{"formula": "YTi2Al6", "sg": "P6/mmm", "xc": "MACE-MPA-0 (machine-learned potential)", "cell volume V [Å³]": 156.2, "number of atoms in the cell": 9}
{"formula": "LuAlBr2Cl4", "sg": "P1", "xc": "r2SCAN+D3(BJ)", "cell volume V [Å³]": 215.7, "number of formula units Z": 1}
{"formula": "NaFeO3", "sg": "R-3", "xc": "PBEsol", "cell volume V (hexagonal axes, Z = 6) [Å³]": 327.2, "volume per atom [Å³]": 10.91}
{"formula": "HfTi3O8", "sg": "Immm", "xc": "HSE06", "cell volume V [Å³]": 260.6, "number of formula units Z": 2}